DFT results

At the the relaxation of a second structure type (r2SCAN) level, ZnBeO$_2$ (space group I$\bar{4}$2d) shows a DFT band gap change on transformation to the α-NaFeO$_2$-type structure of 0.40 eV and a volumetric change ΔV/V on adopting the α-NaFeO$_2$ structure type of -12.7 %.